r2SCAN gives Mg4AuBi [P4/mmm] an average Bader volume per Mg atom of 8.2 Å3, an average Bader volume per Au atom of 55.9 Å3 and an average Bader volume per Bi atom of 58.1 Å3. r2SCAN gives orthorhombic BaSrPd2Tl4 [Amm2] an average Bader volume per Ba atom of 27.3 Å3, an average Bader volume per Sr atom of 20.9 Å3, an average Bader volume per Pd atom of 23.6 Å3 and an average Bader volume per Tl atom of 29.8 Å3. r2SCAN predicts that tetragonal RuO2F2 [P4_12_12] has an average Bader volume per Ru atom of 9.1 Å3, an average Bader volume per O atom of 11.8 Å3 and an average Bader volume per F atom of 13.4 Å3. r2SCAN+rVV10 gives monoclinic La3Mg2Bi6 [C2/m] an average Bader volume per La atom of 25.0 Å3, an average Bader volume per Mg atom of 8.6 Å3 and an average Bader volume per Bi atom of 42.8 Å3. r2SCAN gives Sc4AuAsTe2 [P2/m] an average Bader volume per Sc atom of 11.8 Å3, an average Bader volume per Au atom of 33.9 Å3, an average Bader volume per As atom of 31.4 Å3 and an average Bader volume per Te atom of 37.4 Å3. r2SCAN predicts that NiRu3As6P2 [P2/m] has an average Bader volume per Ni atom of 11.3 Å3, an average Bader volume per Ru atom of 15.2 Å3, an average Bader volume per As atom of 17.4 Å3 and an average Bader volume per P atom of 15.8 Å3. r2SCAN+rVV10 predicts that triclinic C18H14O3 [P-1] has an average Bader volume per C atom of 9.3 Å3, an average Bader volume per H atom of 6.4 Å3 and an average Bader volume per O atom of 15.7 Å3. r2SCAN predicts that Tutton salt Tl2Zn(SeO4)2·6H2O has an average Bader volume per Tl atom of 31.2 Å3, an average Bader volume per Zn atom of 8.8 Å3, an average Bader volume per H atom of 1.7 Å3, an average Bader volume per Se atom of 8.7 Å3 and an average Bader volume per O atom of 17.4 Å3.